Computed values

formula  space group  method  result  experiment
Ba3ScZr2O9  #164  r2SCAN  logarithmic derivative of the magnetic moment with respect to volume 0.39; bulk modulus B 148 GPa  -
BaO  #194  r2SCAN shifted to the HSE06 gap  refractive index n (λ → ∞) 1.95; high-frequency relative permittivity 3.80; 589 nm refractive index 2.00; long-wavelength refractive-index anisotropy 0.004; birefringence (λ = 589 nm) 0.009; Abbe no. 26  BaO (Fm-3m): refractive index 1.98 (at 589.3 nm, 293 K), electronic permittivity 4 (square of refractive index)